Calculations on Sc2MnCu3 (P63/mmc) with r2SCAN yield a unit cell volume (Z = 2) of 185.0 Å³ and a volume per atom of 15.42 Å³.

Calculations on Hg₂Sb₄SiSn (I4̄, #82) with r2SCAN yield a cell volume V of 521.4 Å³ and a number of formula units Z of 2.

With r2SCAN, we obtain for Ba₅Ga₅Si (P6̄m2, #187) a cell volume (11 atoms) of 331.3 Å³.

With PET-OMat-S+D3(BJ) (machine-learned potential), we obtain for ClH₂I₃Lu₂ (P3m1, #156) a unit cell volume of 183.4 Å³ and a number of atoms in the cell of 8.